Simulation summary

Task: estimate the PBEsol+DMFT result for the (0001) surface of Co$_2$PtNi$_3$ (No. 166) (6.2-Å-thick slab).
Answer: electronic heat capacity coefficient 212.34 mJ/(mol K²)